Simulation summary

- rhombohedral LaPd2Ag (R-3m, no. 166): DFT-r2SCAN bulk resistivity times mean free path along the axis where the product is largest 25.5 ×10⁻¹⁶ Ω m²
- hexagonal BaRu2In9 (P6/mmm, no. 191): DFT-r2SCAN bulk resistivity times mean free path along the axis where the product is largest 34.8 ×10⁻¹⁶ Ω m²
- tetragonal GdCo2B2 (I4/mmm, no. 139): DFT-r2SCAN bulk resistivity times mean free path along the axis where the product is largest 18.6 ×10⁻¹⁶ Ω m², charge-current spin polarization Pj 12 %
- monoclinic Sr3Zn4Sn2 (C2/m, no. 12): DFT-r2SCAN bulk resistivity times mean free path along the axis where the product is largest 52.9 ×10⁻¹⁶ Ω m²
- hexagonal Zr2Pd3Al (P63/mmc, no. 194): DFT-r2SCAN bulk resistivity times mean free path along the axis where the product is largest 22.4 ×10⁻¹⁶ Ω m², charge-current spin polarization Pj -22 %
- Ba2Sr5Au4 (C2/m): DFT-r2SCAN bulk resistivity times mean free path along the axis where the product is largest 46.6 ×10⁻¹⁶ Ω m²
- La3Pd4Si4 (Immm): DFT-r2SCAN bulk resistivity times mean free path along the axis where the product is largest 28.0 ×10⁻¹⁶ Ω m²
- rhombohedral Rb3Zn2F9 (R-3c, no. 167): DFT-r2SCAN bulk resistivity times mean free path along the axis where the product is largest 128 ×10⁻¹⁶ Ω m², charge-current spin polarization Pj -100 %
- hexagonal Ti2CrB6 (P6/mmm, no. 191): DFT-r2SCAN bulk resistivity times mean free path along the axis where the product is largest 22.3 ×10⁻¹⁶ Ω m², charge-current spin polarization Pj 2 %
- monoclinic MnGe (C2/m, no. 12): DFT-r2SCAN bulk resistivity times mean free path along the axis where the product is largest 55.3 ×10⁻¹⁶ Ω m²
- orthorhombic CrPd4Ag (Pmmm, no. 47): DFT-r2SCAN bulk resistivity times mean free path along the axis where the product is largest 16.1 ×10⁻¹⁶ Ω m²
- monoclinic TiVMn2As4 (P2/m, no. 10): DFT-r2SCAN bulk resistivity times mean free path along the axis where the product is largest 24.2 ×10⁻¹⁶ Ω m², charge-current spin polarization Pj -23 %
- tetragonal Fe6RhPt (P4/mmm, no. 123): DFT-r2SCAN bulk resistivity times mean free path along the axis where the product is largest 13.7 ×10⁻¹⁶ Ω m², charge-current spin polarization Pj 79 %
- Ca2MnIr3Si4 (P-4m2): DFT-r2SCAN bulk resistivity times mean free path along the axis where the product is largest 83.4 ×10⁻¹⁶ Ω m²
- monoclinic ScZn5 (C2/m, no. 12): DFT-r2SCAN bulk resistivity times mean free path along the axis where the product is largest 14.9 ×10⁻¹⁶ Ω m²
- hexagonal Gd3NiGa5 (P-62m, no. 189): DFT-r2SCAN bulk resistivity times mean free path along the axis where the product is largest 35.7 ×10⁻¹⁶ Ω m², charge-current spin polarization Pj 10 %
- orthorhombic PdPt5Sb2 (Pbam, no. 55): DFT-r2SCAN bulk resistivity times mean free path along the axis where the product is largest 20.8 ×10⁻¹⁶ Ω m²
- Y2Pt (Pnma): DFT-r2SCAN bulk resistivity times mean free path along the axis where the product is largest 37.1 ×10⁻¹⁶ Ω m²
- Y3Mg3CuAuZn (P-6): DFT-r2SCAN bulk resistivity times mean free path along the axis where the product is largest 21.9 ×10⁻¹⁶ Ω m²
- tetragonal Zr2IrPdCu2Al2 (P-4m2, no. 115): DFT-r2SCAN bulk resistivity times mean free path along the axis where the product is largest 15.8 ×10⁻¹⁶ Ω m²
- Ag5Se (P-62m): DFT-r2SCAN bulk resistivity times mean free path along the axis where the product is largest 35.1 ×10⁻¹⁶ Ω m²
- Zr10Sn3Bi3 (P-62m): DFT-r2SCAN bulk resistivity times mean free path along the axis where the product is largest 70.0 ×10⁻¹⁶ Ω m²
- tetragonal TaFe2B2 (I4/mmm, no. 139): DFT-r2SCAN bulk resistivity times mean free path along the axis where the product is largest 11.9 ×10⁻¹⁶ Ω m², charge-current spin polarization Pj 21 %
- Hf2InB (R-3m): DFT-r2SCAN bulk resistivity times mean free path along the axis where the product is largest 26.4 ×10⁻¹⁶ Ω m²
- tetragonal V2Al3 (P4/m, no. 83): DFT-r2SCAN bulk resistivity times mean free path along the axis where the product is largest 16.4 ×10⁻¹⁶ Ω m²
- Fe5B2 (Cmmm): DFT-r2SCAN bulk resistivity times mean free path along the axis where the product is largest 17.7 ×10⁻¹⁶ Ω m², charge-current spin polarization Pj 67 %
- BaIn2As (P4mm): r2SCAN+rVV10 bulk resistivity times mean free path along the axis where the product is largest 352 ×10⁻¹⁶ Ω m²
- orthorhombic Co3Ni (Cmmm, no. 65): DFT-r2SCAN bulk resistivity times mean free path along the axis where the product is largest 7.59 ×10⁻¹⁶ Ω m², charge-current spin polarization Pj 55 %
- NbV2Al (P4/mmm): DFT-r2SCAN bulk resistivity times mean free path along the axis where the product is largest 33.6 ×10⁻¹⁶ Ω m²
- orthorhombic HfNbB2 (Amm2, no. 38): DFT-r2SCAN bulk resistivity times mean free path along the axis where the product is largest 23.1 ×10⁻¹⁶ Ω m²
- orthorhombic Sr6Pt2In (Immm, no. 71): DFT-r2SCAN bulk resistivity times mean free path along the axis where the product is largest 61.0 ×10⁻¹⁶ Ω m², charge-current spin polarization Pj -5 %
- trigonal HfFe8Al3 (P3m1, no. 156): DFT-r2SCAN bulk resistivity times mean free path along the axis where the product is largest 57.6 ×10⁻¹⁶ Ω m²